Computed values

1. Pd3Pt6Ag (P-3m1): DFT (r2SCAN) magnetization M 0.20 μB per atom
2. Y2(CN2)3 (R-3c), O on N's site: hybrid DFT (HSE06) transition level ε(+/−) measured from the VBM 3.38 eV, transition level ε(+/−) measured down from the CBM 1.85 eV
3. Au2SnSb (Pmmm): DFT (r2SCAN) V_zz(Sn) 1.67 ×10²¹ V/m², electric field gradient asymmetry η at the tin nucleus 0.38, V_zz(Sb) 3.26 ×10²¹ V/m², electric field gradient asymmetry η at the antimony nucleus 0.37, magnitude of the Sb quadrupole coupling constant 42.8 MHz, max. NQR freq. (Sb) 12.5 MHz
4. Cd2ZrF8·6H2O (C2/c): r2SCAN+rVV10 second-order elastic constant C11 85.2 GPa, second-order elastic constant C12 37.7 GPa, second-order elastic constant C13 40.0 GPa, second-order elastic constant C22 70.5 GPa, second-order elastic constant C23 35.8 GPa, second-order elastic constant C33 74.1 GPa